First-principles data

At the DFT-r2SCAN level, EuGdRuH6 (F-43m, no. 216) shows an atomic volume of 10.8 Å³/atom. According to DFT-r2SCAN, ScHfFeRu (P4mm, no. 99) has an atomic volume of 16.4 Å³/atom. At the PET-OMat-S (machine-learned potential) level, Ru5CoNi2 (I4/mmm) (at 4 GPa) shows an atomic volume of 12.6 Å³/atom. According to DFT-r2SCAN, Hf2In5 (P4/mbm, no. 127) has an atomic volume of 23.2 Å³/atom.